First-principles data

NiPtAg2O4 in P2/m, -1.5% uniaxial strain along [010] | HSE06 hybrid DFT | min. optical phonon freq. at Γ (imag. as negative) 24.33 cm⁻¹
zircon lutetium orthovanadate, +2.4% biaxial strain in the (001) plane | DFT (PBEsol) | min. optical phonon freq. at Γ (imag. as negative) 100.4 cm⁻¹
Cu2ZrAs2 in P-3m1 | HSE06 hybrid DFT | min. optical phonon freq. at Γ (imag. as negative) 86.00 cm⁻¹
Sr2CoAuC in P4/mmm | r2SCAN meta-GGA | min. optical phonon freq. at Γ (imag. as negative) 38.54 cm⁻¹
BaHfN2O8 in C2/m | r2SCAN meta-GGA | min. optical phonon freq. at Γ (imag. as negative) -76.24 cm⁻¹ | one-third of the trace of the high-frequency dielectric tensor 3.219 | orientationally averaged refractive index in the long-wavelength limit 1.794
CaMgGa3 in I-4m2 | PET-MAD-S 1.6 (machine-learned potential) | min. optical phonon freq. at Γ (imag. as negative) 81.82 cm⁻¹
sodium yttrium sulfide (NaYS2) in R-3m | DFT (PBEsol) | min. optical phonon freq. at Γ (imag. as negative) 127.8 cm⁻¹ | one-third of the trace of the high-frequency dielectric tensor 5.380 | orientationally averaged refractive index in the long-wavelength limit 2.320 | refractive index difference n_e − n_o -0.310
rhombohedral Bi2Se3 in R-3m, +1.2% uniaxial strain along [11-20] | HSE06+D3(BJ) | min. optical phonon freq. at Γ (imag. as negative) 43.84 cm⁻¹
Mn2Ga2Ge in P-3m1 | HSE06 hybrid DFT (remark: doubtful) | min. optical phonon freq. at Γ (imag. as negative) 89.66 cm⁻¹
Hf3Ta5N8 in Amm2 | MACE-MPA-0 (machine-learned potential) | min. optical phonon freq. at Γ (imag. as negative) 90.27 cm⁻¹
Cu2CdGeTe4 in I-42m, -0.8% uniaxial strain along [001] | r2SCAN meta-GGA | min. optical phonon freq. at Γ (imag. as negative) 43.53 cm⁻¹
RbK3Na2P2 in P3m1 | MACE-MPA-0 (machine-learned potential) | min. optical phonon freq. at Γ (imag. as negative) 62.63 cm⁻¹